* tetragonal LaSc5Zn4 [#123]: r2SCAN energy above the hull (EAH) 32 meV/atom, cohesive energy Ec 3.30 eV/atom, electronic density of states at the Fermi level N(EF) 0.89 per eV per atom, bare Sommerfeld coefficient 21.0 mJ/(mol K²), density 4.97 g/cc
* V3AsN [Cmcm]: r2SCAN energy above the hull (EAH) 61 meV/atom, cohesive energy Ec 5.19 eV/atom, electronic density of states at the Fermi level N(EF) 0.60 per eV per atom, bare Sommerfeld coefficient 7.05 mJ/(mol K²), density 6.62 g/cc
* tetragonal Zr2RuPt3Si4 [#115], 10 GPa: PBEsol+DMFT γel 7.79 mJ/(mol K²)
* Y2Pt4InAl, slab model of the (10-10) surface, thickness ~8 Å, Ni replacing the outermost Pt atoms: PBEsol+DMFT γel 21.672 mJ/(mol K²)
* monoclinic Sr2Ag2ZrS5 [#12]: r2SCAN isochoric heat capacity CV at T = 50 K 88 J/(mol K), isochoric heat capacity CV at T = 100 K 162 J/(mol K), isochoric heat capacity CV at T = 200 K 219 J/(mol K), isochoric heat capacity CV at T = 298 K 235 J/(mol K), isochoric heat capacity CV at T = 600 K 246 J/(mol K), isochoric heat capacity CV at T = 1000 K 248 J/(mol K)
* rhombohedral CsAuF6 [#148]: r2SCAN S_vib at 50 K 53.6 J/(mol K), S_vib at 100 K 110.4 J/(mol K), S_vib at 200 K 196.0 J/(mol K), S_vib at 298 K 258.4 J/(mol K), S_vib at 600 K 384.0 J/(mol K), S_vib at 1000 K 482.4 J/(mol K)
* Sn7GeO16 [Immm]: r2SCAN volume V at room temperature 11.83 Å³/atom, mass density at room temperature 6.78 g/cc, static-lattice bulk modulus 205 GPa, volumetric elastic modulus at 0 K 200 GPa, volumetric elastic modulus at room temperature 198 GPa, heat capacity at constant pressure (T = 300 K) 444 J/(mol K)
* orthorhombic GaVO4 [#63]: PET-OMAD-S (machine-learned potential) average linear CTE at room temperature 10.46 ppm/°C, mean Gruneisen parameter ⟨γ⟩ (300 K) 1.118, heat capacity at room temperature under constant pressure 110.16 J/(mol K), S(298.15 K) 102.84 J/(mol K)
* tetragonal YZrGa [#129]: r2SCAN energy above the hull (EAH) 24 meV/atom, cohesive energy Ec 4.73 eV/atom, electronic density of states at the Fermi level N(EF) 0.75 per eV per atom, bare Sommerfeld coefficient 5.31 mJ/(mol K²), density 5.81 g/cc
* hexagonal MgAl11 [#191]: r2SCAN energy above the hull (EAH) 80 meV/atom, cohesive energy Ec 3.36 eV/atom, electronic density of states at the Fermi level N(EF) 0.40 per eV per atom, bare Sommerfeld coefficient 11.3 mJ/(mol K²), density 2.64 g/cc
* triclinic GaSe2 [#1]: r2SCAN+rVV10 isochoric heat capacity CV at T = 50 K 27.0 J/(mol K), isochoric heat capacity CV at T = 100 K 49.8 J/(mol K), isochoric heat capacity CV at T = 200 K 66.3 J/(mol K), isochoric heat capacity CV at T = 298 K 70.8 J/(mol K), isochoric heat capacity CV at T = 600 K 73.8 J/(mol K), isochoric heat capacity CV at T = 1000 K 74.4 J/(mol K)
* Ba3Pt7In2 [R-3m]: r2SCAN energy above the hull (EAH) 33 meV/atom, cohesive energy Ec 5.00 eV/atom, electronic density of states at the Fermi level N(EF) 0.46 per eV per atom, bare Sommerfeld coefficient 13.1 mJ/(mol K²), density 12.85 g/cc, heat of formation with spin-orbit effects included -0.735 eV/atom